Calculated properties

Task: estimate the DFT (r2SCAN) result for PbAl2S4 [Cccm].
Answer: strongest infrared line 396 cm-1, strongest infrared line's intensity 807 km/mol, total infrared intensity 3586 km/mol and highest polar longitudinal frequency 513 cm-1

Task: estimate the DFT (r2SCAN) result for magnesium hydroxyfluoride [Pnma].
Answer: strongest infrared line 401 cm-1, strongest infrared line's intensity 280 km/mol, total infrared intensity 1535 km/mol and highest polar longitudinal frequency 3830 cm-1

Q: What does r2SCAN+U and HSE06 give for VCa2O4 [I-42d]?
A: The strongest infrared line is 674 cm-1, the strongest infrared line's intensity is 1985 km/mol, the total infrared intensity is 5052 km/mol and the highest polar longitudinal frequency is 804 cm-1.

Q: What does r2SCAN+U+rVV10 and HSE06 give for cobalt(II) fluorosulfate [P-3]?
A: The strongest infrared line is 1237 cm-1, the strongest infrared line's intensity is 3445 km/mol, the total infrared intensity is 5441 km/mol and the highest polar longitudinal frequency is 1339 cm-1.